Computed values

Within r2SCAN, HfTa2Cr8Al in P3m1 (remark: metallic, and in good metals electrons carry most of the heat) is found to have a bulk-to-shear modulus ratio of 2.69, a speed of longitudinal sound waves of 5.84 km/s, a speed of sound (transverse waves) of 2.91 km/s, an average sound velocity of 3.27 km/s, a Debye temperature of 407 K and an amorphous limit of the lattice thermal conductivity of 1.1 W/mK.
Within r2SCAN, KCu₆O₈ in No. 137 (remark: the magnetic order is undecided) is found to have a maximum local moment m_max of 0.42 μB, a magnetic polarization J of 0.00 T, a magnitude of the spin polarization at the Fermi level of 0.00 % and an E(lowest non-FM order) − E(FM) of -1 meV per magnetic atom.
Ba12GaSi3S20 in Pm was studied in r2SCAN+rVV10, where its density of states effective mass for electrons equals 9.4 mₑ, its CB effective density of states at room temperature equals 7.2e+20 cm⁻³, its energy offset of the next same-spin conduction band equals 2.89 eV, its effective mass of holes equals 6.4 mₑ, its mh* (DOS) equals 4.7 mₑ and its effective DOS Nv (T = 300 K) equals 2.5e+20 cm⁻³.
Within r2SCAN, Mg₈Rh₂Bi₃ in No. 65 is found to have a closest Mg–Rh contact distance of 2.67 Å, a nearest-neighbour spacing d(Mg–Mg) of 2.71 Å and a closest Mg–Bi contact distance of 2.91 Å.